{"formula": "MgInF3", "sg": "Pm-3m", "xc": "r2SCAN+SOC", "valence spin splitting [meV]": 0.00, "valence spin splitting coefficient α [eV Å]": 0.00, "conduction spin splitting [meV]": 0.00, "conduction spin splitting coefficient α [eV Å]": 0.00}
{"formula": "Ca3PtP2", "sg": "Pnma, no. 62", "xc": "r2SCAN+SOC", "valence spin splitting [meV]": 0.00, "valence spin splitting coefficient α [eV Å]": 0.00, "conduction spin splitting [meV]": 0.00, "conduction spin splitting coefficient α [eV Å]": 0.00}
{"formula": "Ba2ZnB2S6", "sg": "C2/m, no. 12", "xc": "r2SCAN+SOC", "valence spin splitting [meV]": 0.00, "valence spin splitting coefficient α [eV Å]": 0.00, "conduction spin splitting [meV]": 0.00, "conduction spin splitting coefficient α [eV Å]": 0.00}
{"formula": "K2PbO2", "sg": "P-1, no. 2", "xc": "r2SCAN+SOC", "valence spin splitting [meV]": 0.00, "valence spin splitting coefficient α [eV Å]": 0.00, "conduction spin splitting [meV]": 0.00, "conduction spin splitting coefficient α [eV Å]": 0.00}
{"formula": "type-I clathrate Si", "sg": "Pm-3n", "xc": "r2SCAN+SOC", "valence spin splitting [meV]": 0.00, "valence spin splitting coefficient α [eV Å]": 0.00, "conduction spin splitting [meV]": 0.00, "conduction spin splitting coefficient α [eV Å]": 0.00}
{"formula": "SrTaO2N", "sg": "C2221, no. 20", "xc": "r2SCAN+SOC", "valence spin splitting [meV]": 0.00, "conduction spin splitting [meV]": 0.00}
{"formula": "Rb2MgIBr3", "sg": "Immm, no. 71", "xc": "r2SCAN+SOC", "valence spin splitting [meV]": 0.00, "valence spin splitting coefficient α [eV Å]": 0.00, "conduction spin splitting [meV]": 0.00, "conduction spin splitting coefficient α [eV Å]": 0.00}
{"formula": "C13H8BrClFNO", "sg": "P-1, no. 2", "xc": "r2SCAN+SOC", "valence spin splitting [meV]": 0.00, "valence spin splitting coefficient α [eV Å]": 0.00, "conduction spin splitting [meV]": 0.00, "conduction spin splitting coefficient α [eV Å]": 0.00}
{"formula": "In2O(TeO3)2", "sg": "C2/c", "xc": "r2SCAN+SOC", "valence spin splitting [meV]": 0.00, "valence spin splitting coefficient α [eV Å]": 0.00, "conduction spin splitting [meV]": 0.00, "conduction spin splitting coefficient α [eV Å]": 0.00}
{"formula": "Mg3HfTi2N6", "sg": "C2/m, no. 12", "xc": "r2SCAN+SOC", "valence spin splitting [meV]": 0.00, "valence spin splitting coefficient α [eV Å]": 0.00, "conduction spin splitting [meV]": 0.00, "conduction spin splitting coefficient α [eV Å]": 0.00}
{"formula": "CsYMgI6", "sg": "P312, no. 149", "xc": "r2SCAN+SOC", "valence spin splitting [meV]": 0.00, "conduction spin splitting [meV]": 0.00}
{"formula": "Na2In2S3", "sg": "C2/m, no. 12", "xc": "r2SCAN+SOC", "valence spin splitting [meV]": 0.00, "valence spin splitting coefficient α [eV Å]": 0.00, "conduction spin splitting [meV]": 0.00, "conduction spin splitting coefficient α [eV Å]": 0.00}
{"formula": "Ba3P2Se8", "sg": "P-3m1, no. 164", "xc": "r2SCAN+SOC", "valence spin splitting [meV]": 0.00, "valence spin splitting coefficient α [eV Å]": 0.00, "conduction spin splitting [meV]": 0.00, "conduction spin splitting coefficient α [eV Å]": 0.00}
{"formula": "Sr3(Se2O5)(SeO3)Cl2", "sg": "Pnma, no. 62", "xc": "r2SCAN+SOC", "valence spin splitting [meV]": 0.00, "valence spin splitting coefficient α [eV Å]": 0.00, "conduction spin splitting [meV]": 0.00, "conduction spin splitting coefficient α [eV Å]": 0.00}